Calculated properties

crystal  symmetry  system  method  calculated band gap [eV]
CsScSe₂  R3̄m  on the lattice of CsScS2  GW (G0W0 from r²SCAN)  2.41
Al₂Si₂O₇  C2/m  (010) slab, 8.1 Å film  HSE06 hybrid DFT  6.35